Computed values

With B3LYP, we obtain for AuAgCuNa₃C₆ in Cm a Hill shear modulus of 19.58 GPa, a Hill-averaged Young's modulus of 50.25 GPa, a max. Γ phonon freq. (computed cell) of 2048 cm-1, an enthalpy of mixing ΔH_mix from the C2/m end members Na₃Ag₂AuC₆ and Na₃Cu₂AuC₆ of 0.482 meV/atom, a polycrystalline Poisson's ratio ν (Hill average) of 0.283 and a longitudinal sound speed in the polycrystalline material of 4.192 km/s.
With r2SCAN, we obtain for Fe₂HfSi₂ in I4/mmm a formation energy from the elements of -0.49 eV/atom.
Calculations on Al₂ZnPd₃ in P4/mmm with r2SCAN yield a shortest Pd–Al bond length of 2.60 Å and a shortest Pd–Zn bond length of 2.67 Å.
With r2SCAN, we obtain for Cd₃Se₂S in Cmc2₁ a modulus of rigidity (G) of 16 GPa and a modulus of elasticity in tension of 43 GPa.
With HSE06, we obtain for LuCo2Ge2 in I4/mmm a calculated bandgap energy of 0.00 eV.
With r2SCAN+rVV10, we obtain for ThLi₂Cs₂Te₄ in C2/m a root-mean-square displacement of cesium atoms along a at 298 K of 0.154 Å, a √⟨u_b²⟩ of Cs at 298 K of 0.156 Å, a u_rms,∥c(Cs, 298 K) of 0.149 Å, a root-mean-square displacement of lithium atoms along a at 298 K of 0.143 Å, a √⟨u_b²⟩ of Li at 298 K of 0.143 Å and a u_rms,∥c(Li, 298 K) of 0.168 Å.
Calculations on AlGa₃La₂N₆ in P1 with r2SCAN yield a net spin moment of 0.00 Bohr magnetons per atom.
Calculations on the RuB₂(110) (ruthenium diboride structure)–Au(111) interface with r2SCAN+rVV10 yield a work of separation W_sep of 2.53 J/m², a contact angle (CA) of 0 deg and an interfacial distance of 2.10 Å.
With r2SCAN + spin-orbit coupling, we obtain for Zn₃CdSe₄ in Amm2 an intrinsic σ/τ along the a axis at 900 K of 0.00076 ×10¹⁸ per Ω m s, a relaxation-time-normalized electrical conductivity of the undoped crystal parallel to the b axis at 900 K of 0.00070 ×10¹⁸ per Ω m s and an intrinsic c-axis conductivity per unit relaxation time (σ_c/τ) at T = 900 K of 0.00071 ×10¹⁸ per Ω m s.
Calculations on CsCu2BiCl6 in R-3 with SevenNet-0 (machine-learned potential) yield a formation energy from the elements of -1.07 eV/atom.
Calculations on the Hᵢ-B_{C} complex in 4H-SiC with HSE06 yield a binding energy for (B_{C}-Hᵢ)[0] from B_{C}[−1] + Hᵢ[+1] (positive means attraction) of 1.67 eV and a binding energy for (B_{C}-Hᵢ)[−2] from B_{C}[−1] + Hᵢ[−1] (positive means attraction) of -0.53 eV.
Calculations on I-42d AgInSe2(110) on Fm-3m K2S(110) with r2SCAN+rVV10 with HSE06 band edges yield a barrier height for holes going from the film to the substrate of 0.751 eV and a barrier height for electrons going from the substrate to the film of -1.72 eV.
With MACE-MPA-0 (machine-learned potential), we obtain for InCaSrNaBr₆ in R3 an average volume per atom of 36.3 Å3/atom.
Calculations on Zn₄Pd₃ in Immm with r2SCAN with the coupling to phonons yield a linear specific heat coefficient γ_el (r2SCAN, incl. any SOC correction) of 5.10 mJ/(mol K²).
Calculations on SrSbO₂Br in Cmcm with r2SCAN yield a main component V_zz of the EFG tensor at Sr of 2.18 ×10²¹ V/m², an EFG asymmetry (Sr) of 0.29, a Sr quadrupolar coupling magnitude of 16.1 MHz, a highest pure quadrupole resonance frequency of strontium of 2.66 MHz, a main component V_zz of the EFG tensor at Sb of -28.4 ×10²¹ V/m² and an EFG asymmetry (Sb) of 0.23.
Calculations on SnZn₄SiO₈ in I4̄ with r2SCAN yield a calculated bandgap energy of 2.35 eV.